According to G0W0 from r2SCAN, before the exciton, triclinic Hf$_5$Ca$_2$O$_{12}$ (P-1) has a computed G0W0 band gap without excitonic effects of 6.60 eV.

At the G0W0 from r2SCAN, before the exciton level, orthorhombic Al$_2$SrSiO$_3$N$_2$ (P2$_1$2$_1$2$_1$) shows a computed G0W0 band gap without excitonic effects of 6.31 eV.